[self-consistent phonons (a learned potential corrected by PBEsol, on DFT's structure as the potential relaxed it when warm)] KMgBi [P4/nmm, No. 129], temperature: 300: lowest static frequency in the superlattice at 300 K by SCPH in a potential corrected to PBEsol = 19 cm⁻¹, static frequency of the softest mode that doubles the cell at 300 K by SCPH in a potential corrected to PBEsol = 19 cm⁻¹, static frequency of the lowest optical mode at Γ at 300 K by SCPH in a potential corrected to PBEsol = 53 cm⁻¹, anharmonicity σ at 300 K by SCPH in a potential corrected to PBEsol = 0.26, volume at 300 K by SCPH in a potential corrected to PBEsol = 33.79 Å³ per atom, vibrational free energy at 300 K by SCPH in a potential corrected to PBEsol = -53.2 meV per atom
[self-consistent phonons (a learned potential corrected by PBEsol, on DFT's structure as the potential relaxed it when warm)] RbScSi [P4/nmm, No. 129], temperature: 300: lowest static frequency in the superlattice at 300 K by SCPH in a potential corrected to PBEsol = 30 cm⁻¹, static frequency of the softest mode that doubles the cell at 300 K by SCPH in a potential corrected to PBEsol = 30 cm⁻¹, static frequency of the lowest optical mode at Γ at 300 K by SCPH in a potential corrected to PBEsol = 63 cm⁻¹, anharmonicity σ at 300 K by SCPH in a potential corrected to PBEsol = 0.23, volume at 300 K by SCPH in a potential corrected to PBEsol = 31.25 Å³ per atom, vibrational free energy at 300 K by SCPH in a potential corrected to PBEsol = -34.1 meV per atom